{"compound": "Ag2RbFrPo2", "space_group": "P-3m1, no. 164", "method": "r2SCAN+rVV10", "Bader partial charge averaged over Fr sites [e]": 0.74, "Bader partial charge averaged over Rb sites [e]": 0.77, "Bader partial charge averaged over Ag sites [e]": -0.07, "Bader partial charge averaged over Po sites [e]": -0.68}